Calculated properties

crystal  space group  method  result
trigonal Y2ScZn3  P-3m1, trigonal  DFT-r2SCAN  EFG Vzz (Y) -0.19 ×10²¹ V/m²; asymmetry parameter η of the Y EFG tensor 0.00; EFG Vzz (Sc) 0.20 ×10²¹ V/m²; asymmetry parameter η of the Sc EFG tensor 0.00; Sc quadrupolar coupling magnitude 1.08 MHz; Sc NQR frequency ν_NQR (highest line) 0.231 MHz
CrUF6  C2/m  r2SCAN+U  EFG Vzz (Cr) -6.48 ×10²¹ V/m²; asymmetry parameter η of the Cr EFG tensor 0.01; Cr quadrupolar coupling magnitude 23.5 MHz; Cr NQR frequency ν_NQR (highest line) 11.7 MHz
monoclinic Ra2LaTaO6  C2/m, monoclinic  DFT-r2SCAN  EFG Vzz (Ra) -4.87 ×10²¹ V/m²; asymmetry parameter η of the Ra EFG tensor 0.74; EFG Vzz (La) -1.65 ×10²¹ V/m²; asymmetry parameter η of the La EFG tensor 0.95; La quadrupolar coupling magnitude 8.22 MHz; La NQR frequency ν_NQR (highest line) 1.59 MHz
Nb2Ir9Cu  P4/mmm  DFT-r2SCAN  EFG Vzz (Nb) -0.65 ×10²¹ V/m²; asymmetry parameter η of the Nb EFG tensor 0.00; Nb quadrupolar coupling magnitude 5.01 MHz; Nb NQR frequency ν_NQR (highest line) 0.836 MHz; EFG Vzz (Cu) 0.54 ×10²¹ V/m²; asymmetry parameter η of the Cu EFG tensor 0.00